First-principles data

Crystal; Space group; Case; Functional; Remark; Result
orthorhombic La2TaN3O; Immm; -; HSE06 hybrid DFT; -; calculated band gap 1.26 eV
In7Ga2Bi2; C2/m; -; r2SCAN meta-GGA; -; "electrons per atom (filled shells, In 5s) 1.3; band centre from the Fermi level (filled shells, In 5s) -4.59 eV; electrons per atom (filled shells, In 5p) 1.7; band centre from the Fermi level (filled shells, In 5p) -3.63 eV; electrons per atom (filled shells, Ga 4s) 1.5; band centre from the Fermi level (filled shells, Ga 4s) -5.19 eV"
tetragonal CsAgO; I4/mmm; absolute temperature 300 K; r2SCAN+rVV10; -; "lattice thermal conductivity 1.5 W/(m K); isotopically pure lattice thermal conductivity 1.5 W/(m K); lattice thermal conductivity in 100 nm grains 1.2 W/(m K); lattice thermal diffusivity 1.0 mm²/s; isochoric heat capacity 1.43 MJ/(m³ K); heat capacity weighted anharmonic linewidth percent of frequency 3.5"
InSiTe; R-3m; electrons; r2SCAN with spin–orbit coupling; The undoped crystal's own electrons and holes change the coefficient by 10 μV/K or more up to 10¹⁸ per cm³ at 600 K and up to 10¹⁹ at 900 K, and the second set's often at heavier doping and lower temperature too. Those values hang on the gap, and on giving electrons and holes the same relaxation time. r2SCAN usually makes a gap too narrow. HSE06 gives these bands a gap of 0.78 eV; "Seebeck coefficient at 300 K (doping 1e+18 per cm³) -372 μV/K; Seebeck coefficient at 300 K (doping 1e+19 per cm³) -187 μV/K; Seebeck coefficient at 300 K (doping 1e+20 per cm³) -109 μV/K; Seebeck coefficient at 300 K (doping 1e+21 per cm³) -32 μV/K"
triclinic C6H6I2N2O; P-1; -; HSE06 hybrid DFT; -; "calculated least direct gap 3.05 eV; calculated band gap with spin-orbit coupling 2.71 eV; calculated least direct gap with spin-orbit coupling 2.81 eV"
trigonal HfMo2O8; P-31c; niobium substituting for molybdenum; DD-RSH-CAM; further charges may be stable; "transition level above valence band (+2/+1) 2.62 eV; transition level below conduction band (+2/+1) 3.62 eV; transition level above valence band (+1/-1) 2.81 eV; transition level below conduction band (+1/-1) 3.43 eV"
monoclinic SrS2; C2/c; -; r2SCAN+rVV10; -; bulk modulus 46 GPa
tetragonal CrRuO4; I41md; -; r2SCAN+U; -; spin polarisation at Fermi level 100 %
orthorhombic AgN3O4; Pbca; -; r2SCAN meta-GGA; -; "mean Bader charge (Ag) 0.77 e; mean Bader charge (N) 0.40 e; mean Bader charge (O) -0.49 e"
Rb3GdI4Br2; C2; -; r2SCAN+rVV10; -; "nearest neighbours (Gd–Br) 2.83 Å; nearest neighbours (Gd–I) 3.07 Å; nearest neighbours (Rb–Br) 3.37 Å"
orthorhombic AgPO3; Pnma; -; r2SCAN meta-GGA; -; bulk modulus 14 GPa
orthorhombic Sc2S2Se; Immm; -; RPA@r2SCAN; -; formation energy -2.13 eV per atom
Pnma NiSi(111) on I4/mmm Bi2O2Se(101), fit 2; -; -; r2SCAN+rVV10 with HSE06 band edges; this method failed a lab check: a barrier's change between two metals on one substrate; "electron barrier -0.408 eV; hole barrier 1.36 eV"
monoclinic LaAg2O4; C2/c; -; r2SCAN and HSE06; -; "electronic permittivity 6.88; ionic permittivity 8.26; refractive index 2.62; birefringence 0.428; reflectance below the gap 0.201; electronic polarisability 15.3 Å³ per formula unit"
CaPd4O8; R-3m; +1.5% biaxial strain in the (0001) plane; GGA-PBEsol; -; "energy relative to the unstrained cell 4.465 meV/atom; mean in-plane stress, positive in tension 3.289 GPa"
tetragonal RaSr3Cl8; I4/mmm; -; HSE06 hybrid DFT; -; calculated band gap 6.50 eV
K4SnSiSe6; P1; -; r2SCAN+rVV10; -; "energy above hull 9 meV/atom; cohesive energy 3.43 eV/atom; density 3.43 g/cm³; formation energy with spin-orbit coupling -1.081 eV/atom"
cubic Ti3AgN; Pm-3m; -; r2SCAN meta-GGA; -; "permittivity at 633 nm (ε1) 5.2; permittivity at 633 nm (ε2) 23"
rhombohedral Mg2Al3TiS8; R-3m; -; r2SCAN meta-GGA; -; "vibrational free energy (50 K) 48 meV/atom; vibrational free energy (100 K) 46 meV/atom; vibrational free energy (200 K) 35 meV/atom; vibrational free energy (298 K) 15 meV/atom; vibrational free energy (600 K) -86 meV/atom; vibrational free energy (1000 K) -278 meV/atom"
orthorhombic AgInSnS4; Imma; absolute temperature 300 K; r2SCAN meta-GGA; -; "frequency below which heat is carried (50%) 29 cm-1; frequency below which heat is carried (90%) 113 cm-1"
Fm-3m MgO(100) on R-3m GeSb2Te4(0001); -; -; r2SCAN+rVV10; -; "work of separation 0.323 J/m²; shortest distance across 3.38 Å; interface dipole -0.0824 eV"
half-Heusler TiPtGe; F-43m; +1.5% uniaxial strain along [110]; GGA-PBEsol; without LO-TO splitting; highest zone-center phonon 248 cm⁻¹
orthorhombic ZrNb2C2; Immm; -; HSE06 hybrid DFT; without LO-TO splitting; highest zone-center phonon 631 cm⁻¹
monoclinic Ir3S4; C2/m; -; r2SCAN meta-GGA; -; "states at the Fermi level per eV per atom of its element (Ir 5d) 0.20; states at the Fermi level per eV per atom of its element (S 3p) 0.11"
tetragonal CaRuO4; I41/a; -; HSE06 hybrid DFT; -; calculated band gap 2.04 eV
NpSO5; -; nanosheet, both in-plane lattice constants changed by +2.4%; GGA-PBEsol; -; "mean distance to the nearest neighbour 1.637 Å; height between the outermost atoms 3.356 Å; shortest distance from O to its first shell of neighbours 1.549 Å; longest distance from O to its first shell of neighbours 1.749 Å"
monoclinic Ga6Te4SeS; Cm; nanosheet, 1L; r2SCAN+D3(BJ); -; cleavage energy 0.26 J/m²
monoclinic TbNi2B2; C2/c; -; r2SCAN meta-GGA; -; "colour CIELAB (L*) 76; colour CIELAB (a*) -3; colour CIELAB (b*) 6; colour CIELAB (C*) 6"
Rb3MgTiBr9; P6322; -; r2SCAN meta-GGA; without LO-TO splitting; highest zone-center phonon 333 cm⁻¹
triclinic Pd(AsF6)2; P-1; -; r2SCAN+rVV10 and r2SCAN; -; "hole Frohlich coupling 16.6; mean longitudinal polar phonon 56 meV"
tetragonal YRh2Si2; I4/mmm; -; r2SCAN meta-GGA; -; "field gradient Vzz (Y) -3.24 ×10²¹ V/m²; field gradient's asymmetry (Y) 0.00; field gradient Vzz (Rh) -1.71 ×10²¹ V/m²; field gradient's asymmetry (Rh) 0.00; field gradient Vzz (Si) 0.79 ×10²¹ V/m²; field gradient's asymmetry (Si) 0.00"
monoclinic MgMoF6; C2/m; -; HSE06 hybrid DFT; -; calculated band gap 2.31 eV